Compound & Symmetry & Method & Result \\
\hline
strontium cadmium selenide (SrCdSe2) & No. 160 & r²SCAN+rVV10 & cell volume (hexagonal axes) 410.8 Å³; number of atoms in the cell 12; volume per atom 34.23 Å³ \\
TlInS2-III & P63/mmc & DFT (r2SCAN) & unit cell volume 193.3 Å³; number of formula units Z 2; volume per atom 24.16 Å³ \\
Al3PAs2 & P3m1 & vdW-DF-C09 & cell volume V (Z = 1) 135.2 Å³ \\
mercury strontium arsenide (Hg4SrAs2) & No. 166 & DFT (r2SCAN) & cell volume (hexagonal axes) 536.4 Å³; number of atoms in the cell 21 \\
indium silver oxide (In3Ag5O4) & No. 12 & MACE-MPA-0 (machine-learned potential) & volume of the conventional unit cell (24 atoms) 471.4 Å³; volume per atom 19.64 Å³ \\
In4Se3S & No. 8 & HSE06+D3(BJ) & unit-cell volume 438.7 Å³; number of atoms in the cell 16; volume per atom 27.42 Å³ \\
CdSnO3 & R32 & AM05 & unit cell volume (hexagonal axes) 396.0 Å³; number of formula units Z 6; volume per atom 13.20 Å³ \\
potassium silver gold chloride (K2AgAuCl6) & No. 14 & r²SCAN+rVV10 & volume of the unit cell (Z = 2) 527.2 Å³ \\
MnPtI6 & R-3 & r²SCAN+U+rVV10 & unit cell volume (hexagonal axes) 793.7 Å³; number of atoms in the cell 24 \\
Ga(HF2)F2 & No. 9 & r²SCAN+rVV10 & volume of the conventional unit cell (24 atoms) 237.4 Å³ \\
TaMo2S3Se3 & No. 8 & rVV10 & unit-cell volume 366.3 Å³; number of atoms in the cell 18; volume per atom 20.35 Å³ \\
delafossite CuRhO2 & No. 166 & PET-OMat-S (machine-learned potential) & cell volume (hexagonal axes, 12 atoms) 143.8 Å³ \\
scandium bismuth selenide (ScBi2Se4) & No. 166 & r²SCAN+rVV10 & volume of the unit cell (hexagonal axes, Z = 3) 554.8 Å³ \\
Bi3SbTe6 & No. 166 & HSE06+D3 & conventional cell volume (hexagonal axes, Z = 6) 1905 Å³ \\
calcium cadmium titanium oxide (CaCdTi4O8) & No. 38 & hybrid DFT (HSE06) & volume of the unit cell (28 atoms) 297.5 Å³; volume per atom 10.63 Å³ \\
ThSiTe & No. 139 & r²SCAN+rVV10 & cell volume 318.7 Å³; number of atoms in the cell 12 \\